{"compound": "Ta3NbPt", "space_group": "P21/m, No. 11", "method": "DFT-r2SCAN", "real part of the dielectric function at 633 nm": -6.3, "imaginary part of the dielectric function at 633 nm": 27}
{"compound": "La2Ir4GaSn3", "space_group": "P-4m2, No. 115", "method": "DFT-r2SCAN", "product of resistivity and electron mean free path along the least favourable axis [×10⁻¹⁶ Ω m²]": 29.1}